Computed values

[TM] orthorhombic ordered Si₀.₅Sn₀.₅ (Fmmm, #69): unit cell volume (16 atoms) = 445.8 Å³
[r2SCAN] trigonal ReUO₆ (P-3, #147): cell volume V = 1035 Å³, number of atoms in the cell = 72
[MACE-MPA-0 (machine-learned potential)] Ti2PtNiSi2 (Pmc21): unit cell volume (12 atoms) = 169.9 Å³
[SevenNet-l3i5 (machine-learned potential)] rock-salt GaN: volume of the unit cell = 78.11 Å³, number of atoms in the cell = 8
[PBEsol] trigonal MnSiSb₂ (P3m1, #156): cell volume V = 105.8 Å³, number of atoms in the cell = 4
[r2SCAN] hexagonal InLu₂ (P6₃/mmc, #194): unit cell volume (6 atoms) = 155.7 Å³
[r2SCAN] monoclinic TiCs₂H₄F₁₀ (P2₁/c, #14): unit cell volume = 505.6 Å³, number of formula units Z = 2
[r2SCAN] orthorhombic NiW₃B₃ (Cmcm, #63): volume of the conventional unit cell = 287.6 Å³, number of atoms in the cell = 28, volume per atom = 10.27 Å³
[r2SCAN] orthorhombic GaTi₄N₂ (Cmcm, #63): unit cell volume (28 atoms) = 353.9 Å³
[r2SCAN+rVV10] rhombohedral DyNaS₂ (R-3m, #166): conventional cell volume (hexagonal axes) = 266.4 Å³, number of atoms in the cell = 12, volume per atom = 22.20 Å³
[optB88-vdW] L10 FePt (P4/mmm): cell volume = 28.00 Å³, number of formula units Z = 1
[r2SCANh] orthorhombic MnS (Cmc2₁, #36): volume of the conventional unit cell (8 atoms) = 175.1 Å³
[rev-vdW-DF2] tetragonal MgPb₂H₆ (I4/mmm, #139) (remark: doubtful: it relaxed to a cell whose proportions differ from the given one's by over 8%): cell volume = 226.6 Å³, number of formula units Z = 2, volume per atom = 12.59 Å³
[WC] rhombohedral AlGaNP (R3m, #160): unit-cell volume (hexagonal axes) = 184.1 Å³, number of formula units Z = 3
[r2SCAN+rVV10] cubic In₃₁AgP₃₂ (P-43m, #215): volume of the conventional unit cell = 1624 Å³, number of formula units Z = 1, volume per atom = 25.38 Å³
[PET-OMat-S (machine-learned potential)] orthorhombic MoTi₅ (Amm2, #38): cell volume V (Z = 2) = 202.7 Å³